1. BaLaNO (Pca21): GGA-PBEsol volume of the conventional unit cell (Z = 4) 367.0 Å³
2. MgZrPtAg (F-43m): GGA-PBEsol volume of the conventional unit cell (Z = 4) 281.8 Å³
3. La3Ag7Si4 (C2/m): r²SCAN volume of the conventional unit cell (28 atoms) 576.2 Å³
4. CdZnTe2 (R3m): bond-order (force field) volume of the conventional unit cell (hexagonal axes) 368.1 Å³, number of formula units Z 3